[PBEsol+DMFT] cinnabar-type cadmium telluride, substitutional nickel on the cadmium site, 16.7% Ni doping: largest screened d-shell local moment in the paramagnetic phase = 0.673 Bohr magnetons, largest instantaneous d-shell magnetic moment = 1.059 Bohr magnetons
[PBEsol+DMFT] rhombohedral Pt3Mn4 (space group R3), pressure: 15 GPa (remark: not the ground state): largest screened d-shell local moment in the paramagnetic phase = 1.442 Bohr magnetons, largest instantaneous d-shell magnetic moment = 2.492 Bohr magnetons, mass enhancement factor = 2.858
[PBEsol+DMFT] tetragonal Co3B2 (space group P4/mbm), pressure: 6 GPa: largest screened d-shell local moment in the paramagnetic phase = 0.293 Bohr magnetons, largest instantaneous d-shell magnetic moment = 1.446 Bohr magnetons, mass enhancement factor = 1.510
[PBEsol+DMFT] tetragonal TiPt5P (space group P4/mmm), (001) biaxial strain, ε = +1%: largest screened d-shell local moment in the paramagnetic phase = 0.208 Bohr magnetons, largest instantaneous d-shell magnetic moment = 1.559 Bohr magnetons, mass enhancement factor = 1.093
[PBEsol+DMFT] NbW, slab cut parallel to the (111) plane, thickness: approx. 7 Å: largest screened d-shell local moment in the paramagnetic phase = 0.209 Bohr magnetons, largest instantaneous d-shell magnetic moment = 1.796 Bohr magnetons, mass enhancement factor = 1.090
[PBEsol+DMFT] orthorhombic manganese tetraboride (MnB4) (space group Immm), (100) biaxial strain, ε = +2.4%: largest screened d-shell local moment in the paramagnetic phase = 0.436 Bohr magnetons, largest instantaneous d-shell magnetic moment = 1.812 Bohr magnetons, mass enhancement factor = 1.831
[PBEsol+DMFT] L12 Ni3Ge (space group Pm-3m): largest screened d-shell local moment in the paramagnetic phase = 0.080 Bohr magnetons, largest instantaneous d-shell magnetic moment = 1.004 Bohr magnetons, mass enhancement factor = 1.551
[PBEsol+DMFT] tetragonal RuCo2PtAl4 (space group P4/mmm): largest screened d-shell local moment in the paramagnetic phase = 0.226 Bohr magnetons, largest instantaneous d-shell magnetic moment = 1.360 Bohr magnetons, mass enhancement factor = 1.426
[PBEsol+DMFT] tetragonal CoNi4Ag3 (space group P4mm): largest screened d-shell local moment in the paramagnetic phase = 1.561 Bohr magnetons, largest instantaneous d-shell magnetic moment = 1.829 Bohr magnetons
[PBEsol+DMFT] rhombohedral Fe5Co3 (space group R32): largest screened d-shell local moment in the paramagnetic phase = 2.052 Bohr magnetons, largest instantaneous d-shell magnetic moment = 2.498 Bohr magnetons
[PBEsol+DMFT] rhombohedral chromium aluminum carbide (Cr2AlC) (space group R-3m), substitutional gallium on the aluminum site, 1 out of 7: largest screened d-shell local moment in the paramagnetic phase = 0.516 Bohr magnetons, largest instantaneous d-shell magnetic moment = 1.971 Bohr magnetons
[PBEsol+DMFT] tetragonal Cs2RuCl5Br (space group I4mm): largest screened d-shell local moment in the paramagnetic phase = 1.758 Bohr magnetons, largest instantaneous d-shell magnetic moment = 2.140 Bohr magnetons
[PBEsol+DMFT] tetragonal Rh2Ni4In2BC (space group I4/mmm): largest screened d-shell local moment in the paramagnetic phase = 0.081 Bohr magnetons, largest instantaneous d-shell magnetic moment = 1.210 Bohr magnetons, mass enhancement factor = 1.237
[PBEsol+DMFT] tetragonal YCo2Ge2 (space group I4/mmm): largest screened d-shell local moment in the paramagnetic phase = 0.193 Bohr magnetons, largest instantaneous d-shell magnetic moment = 1.412 Bohr magnetons, mass enhancement factor = 1.342
[PBEsol+DMFT] Mo2In2C (space group P63/mmc): largest screened d-shell local moment in the paramagnetic phase = 0.089 Bohr magnetons, largest instantaneous d-shell magnetic moment = 1.752 Bohr magnetons, mass enhancement factor = 1.097
[PBEsol+DMFT] W3VS3Se5 (space group P3m1): largest screened d-shell local moment in the paramagnetic phase = 0.543 Bohr magnetons, largest instantaneous d-shell magnetic moment = 1.838 Bohr magnetons, mass enhancement factor = 1.424
[PBEsol+DMFT] trigonal Hf2VNbN4 (space group P3m1): largest screened d-shell local moment in the paramagnetic phase = 0.304 Bohr magnetons, largest instantaneous d-shell magnetic moment = 1.762 Bohr magnetons, mass enhancement factor = 1.212
[PBEsol+DMFT] Co3Ni2Cu (space group P4mm): largest screened d-shell local moment in the paramagnetic phase = 1.084 Bohr magnetons, largest instantaneous d-shell magnetic moment = 1.669 Bohr magnetons, mass enhancement factor = 2.439
[PBEsol+DMFT] orthorhombic MoW3NiSi7 (space group Pmm2): largest screened d-shell local moment in the paramagnetic phase = 0.095 Bohr magnetons, largest instantaneous d-shell magnetic moment = 1.740 Bohr magnetons, mass enhancement factor = 1.030
[PBEsol+DMFT] VTlF2, slab cut parallel to the (11-20) plane, approximately 10 Å thick, indexed in the ordered unit cell, with Al on the outermost Tl sites: largest screened d-shell local moment in the paramagnetic phase = 2.986 Bohr magnetons, largest instantaneous d-shell magnetic moment = 3.016 Bohr magnetons
[PBEsol+DMFT] monoclinic TiSnSe4 (space group C2/m), (100) biaxial strain, ε = -1.2%: largest screened d-shell local moment in the paramagnetic phase = 0.039 Bohr magnetons, largest instantaneous d-shell magnetic moment = 1.454 Bohr magnetons, mass enhancement factor = 1.024
[PBEsol+DMFT] Sr2MnGe2OS6 (space group P-421m) (remark: not the ground state): largest screened d-shell local moment in the paramagnetic phase = 4.780 Bohr magnetons, largest instantaneous d-shell magnetic moment = 4.803 Bohr magnetons
[PBEsol+DMFT] Ti2VS4Te2 (space group P3m1), on the lattice of W2VS4Te2: largest screened d-shell local moment in the paramagnetic phase = 0.850 Bohr magnetons, largest instantaneous d-shell magnetic moment = 2.066 Bohr magnetons, mass enhancement factor = 1.614
[PBEsol+DMFT] tetragonal TiWCo3Al3 (space group P-4m2), substitutional nickel on the cobalt site (next to 4 Al, 4 Co and 4 W), 1 out of 12: largest screened d-shell local moment in the paramagnetic phase = 0.412 Bohr magnetons, largest instantaneous d-shell magnetic moment = 1.651 Bohr magnetons